Computed values

crystal  theory  calculated bandgap of the first layer [eV]  calculated bandgap of the second layer [eV]
GaN/In₀.₁₂₅Al₀.₃₇₅Ga₀.₅N heterostructure grown on GaN(101̄0)  HSE06+SOC  3.222  3.269
In₀.₁₈₇₅Ga₀.₈₁₂₅N/In₀.₂₅Al₀.₅Ga₀.₂₅N heterostructure grown on In₀.₁₈₇₅Ga₀.₈₁₂₅N(0001)  HSE06+SOC  2.383  2.948